Computed values

MgAgGaS3 (Cm)
functional: r2SCAN+D3(BJ)
atomic volume: 21.6 A^3/atom

Li2Ti3O7 (lithium trititanate) (P2_1/m)
functional: r2SCAN+rVV10
compression modulus: 104 GPa

Sc2ZrZn8 (Immm)
functional: r2SCAN meta-GGA
DOS at the Fermi level: 0.48 per eV per atom

In4N2PAs (I-4), +3% biaxial strain in (001), no Poisson relaxation
functional: GGA-PBEsol
lowest ω_opt(Γ) (< 0 if imaginary): 72.58 cm⁻¹

Ba2PtInO6 (Fm-3m)
functional: r2SCAN meta-GGA
E_f: -1.93 eV per atom

Y5AuTe4 (I4/m)
functional: r2SCAN+rVV10
shear modulus of elasticity: 35 GPa
modulus of elasticity in tension: 89 GPa

zinc-blende ZnSe (F-43m)
functional: r2SCAN+rVV10
magnetic moment per atom: 0.00 Bohr magnetons per atom

Rh4Pt (Immm)
functional: r2SCAN meta-GGA
width of the photon-energy range with hyperbolic dispersion: 0.00 eV
average interband dielectric loss factor ε″ over the 800–2500 nm band: 61

CsK2Br3 (Immm)
functional: r2SCAN meta-GGA
electron band mass: 0.39 mₑ

HfTiVN3 (P3m1), +1.6% biaxial strain in (0001), no Poisson relaxation
functional: PET-OMat-S (machine-learned potential)
lowest ω_opt(Γ) (< 0 if imaginary): 110.6 cm⁻¹

I4/mmm Ba2PbO4(001) on C2/m Ga2O3(100)
functional: r2SCAN+rVV10 with HSE06 band edges
valence band lineup (Ba2PbO4 measured from Ga2O3): 0.899 eV
conduction band lineup (Ba2PbO4 measured from Ga2O3): -0.859 eV

LuHfTaO3 (P-6)
functional: r2SCAN meta-GGA
E_f: -2.52 eV per atom

CeAgH2Br8 (P-1)
functional: r2SCAN+rVV10 shifted to the HSE06 gap
refractive index at 589 nm in a direction 5° from the b axis: 1.84
index of refraction at 23° to the a-axis for a wavelength of 589 nm: 2.25
principal refractive index at 589 nm (axis nearly normal to the ab plane): 2.29

KBiGeS4 (P2_1/c)
functional: r2SCAN shifted to the HSE06 gap + spin-orbit coupling
principal refractive index at 589 nm (axis nearly normal to the ab plane): 2.74
index of refraction along b at a wavelength of 589 nm: 2.97
index of refraction at 8° to the a-axis for a wavelength of 589 nm: 3.01

Sr2CrAmO6 (P2_1/c)
functional: r2SCAN+U
mean Bader atomic volume of strontium: 16.0 Å³
mean Bader atomic volume of chromium: 7.6 Å³
mean Bader atomic volume of americium: 14.2 Å³
mean Bader atomic volume of oxygen: 13.1 Å³

CsAgMnBr4 (P21/m)
functional: r2SCAN+U+rVV10
hole effective mass along b: 0.56 mₑ

K6CdTe4 (P6_3mc), neutral vacant Cd site (VCd), 44-atom simulation cell, with respect to the elemental phases
functional: r2SCAN meta-GGA
formation enthalpy: 3.40 eV

MnNiSi2 (P2_1)
functional: r2SCAN meta-GGA
free-carrier plasma frequency: 1.19 eV
RMS Fermi velocity: 1.99 ×10⁵ m/s
figure of merit ρ0λ: 75.0 ×10⁻¹⁶ Ω m²
ħω_p,min: 0.80 eV
maximum Drude plasma frequency: 1.64 eV
figure of merit ρλ along the optimal transport axis: 43.9 ×10⁻¹⁶ Ω m²

Mn2Fe3Al4 (I4/mmm), non-spin-polarized
functional: r2SCAN meta-GGA
E_f: -0.05 eV per atom

Nb7B2 (I4/mmm)
functional: r2SCAN meta-GGA
theoretical density: 8.00 g cm⁻³
ΔE vs. competing phases: 268 meV per atom
cohesive energy: 6.51 eV per atom
D(EF): 0.78 per eV per atom

C6H4Cl3CsN2O3 (P2_1/m)
functional: r2SCAN+rVV10
E_f: -0.60 eV per atom

Co2Si(P2O7)2 (C2/c)
functional: r2SCAN+U
shear modulus of elasticity: 47.7 GPa
modulus of elasticity in tension: 118 GPa
Poisson's ratio σ: 0.23
theoretical density: 3.27 g cm⁻³
incompressibility K: 70.8 GPa
elastic anisotropy index Aᵁ: 0.31

Sr4AlMoO8 (Cmmm)
functional: r2SCAN+U shifted to the HSE06 gap
index of refraction along a at a wavelength of 589 nm: 2.22
index of refraction along b at a wavelength of 589 nm: 2.11
nc(589 nm): 2.19

Y2Ru2Ir3B4 (Fmmm)
functional: r2SCAN meta-GGA
L*: 75
CIE 1976 a* coordinate: 1
yellowness (b*): 0.00
chroma C*: 1